{"formula": "Zr4V3CrAs4", "sg": "Pmmm", "xc": "DFT (r2SCAN)", "total spin moment [μB per formula unit]": 1.02}
{"formula": "Bi2AuLa", "sg": "P4/nmm", "xc": "DFT-PBE", "total magnetic moment [μB/formula unit]": 0.00}
{"formula": "CoNiSi4", "sg": "R-3m", "xc": "DFT (r2SCAN)", "net magnetic moment per formula unit [μB]": 0.00}
{"formula": "RuCd2F8", "sg": "C2/m", "xc": "DFT (r2SCAN)", "total magnetic moment per formula unit [μB]": 0.00}